With DFT-HSE06, we obtain for a neutral oxygen interstitial defect in ordered Sc₀.₁₂₅In₀.₁₂₅Al₀.₇₅N (C2/m) (32-atom simulation cell) a calculated maximum gap around the Fermi energy of 3.467 eV and a calculated occupied-unoccupied gap of 3.467 eV.

With DFT-HSE06, we obtain for Pt substituting for Cr in KCrS2 (R3m) (1 in 7) a calculated maximum gap around the Fermi energy of 1.448 eV, a calculated occupied-unoccupied gap of 0.771 eV, a total magnetic moment per cell of 17 μB and a max. atomic spin moment m_s of 3.086 μB.

Calculations on Br2 Cl1 Rb1 (P1̄) with HISS yield a calculated maximum gap around the Fermi energy of 4.115 eV and a calculated occupied-unoccupied gap of 4.115 eV.

Calculations on a vanadium-on-molybdenum substitution (site 2 of 2) in Ca3 Mo1 O6 (R3̄) (substitution level 1/4) with vdW-DF2 yield a calculated maximum gap around the Fermi energy of 2.163 eV and a calculated occupied-unoccupied gap of 0.097 eV.

With DFT-r2SCAN, we obtain for a neutral Pb vacancy (site 1 of 3) in Mg2Pb3S3Se2 (Cm) (30-atom cell) a calculated maximum gap around the Fermi energy of 1.054 eV and a calculated occupied-unoccupied gap of 0.000 eV.

With DFT-PBEsol, we obtain for a neutral vacancy on the sulfur sublattice (site 1 of 4) in ordered Cd₀.₈Hg₀.₂S₀.₈Se₀.₂ (Cm) (30-atom simulation cell) a calculated maximum gap around the Fermi energy of 0.557 eV and a calculated occupied-unoccupied gap of 0.557 eV.

With DFT-PBEsol, we obtain for Ga1 O8 V3 (Cm) a calculated maximum gap around the Fermi energy of 1.300 eV and a calculated occupied-unoccupied gap of 0.000 eV.

With GW (G₀W₀@HSE06), we obtain for a selenium-on-tin substitution in Ca₂SnO₄ (calcium orthostannate) (Pbam) (substitution level 1/4) a calculated maximum gap around the Fermi energy of 4.470 eV and a calculated occupied-unoccupied gap of 4.470 eV. Experiment gives undoped Ca2SnO4 (Pbam) a band gap of 5.05 eV.

With r²SCAN+SOC, we obtain for As1 Ga6 P2 Sb3 (P1) a calculated maximum gap around the Fermi energy of 0.243 eV and a calculated occupied-unoccupied gap of 0.243 eV.

Calculations on a bismuth-on-phosphorus substitution in Ba1 K2 Mg1 O8 P2 (P3̄m1) (substitution level 1/6) with HSE06@PBE (remark: doubtful) yield a calculated maximum gap around the Fermi energy of 3.810 eV.

With HSE12, we obtain for ordered Sr₀.₅Ca₀.₅Ga₂O₄ (Imm2) a calculated maximum gap around the Fermi energy of 5.266 eV and a calculated occupied-unoccupied gap of 5.266 eV.

With DFT-HSE06, we obtain for Cl substituting for S in CsSnTe2S (P-1) (1 in 6) a calculated maximum gap around the Fermi energy of 0.609 eV and a calculated occupied-unoccupied gap of 0.000 eV.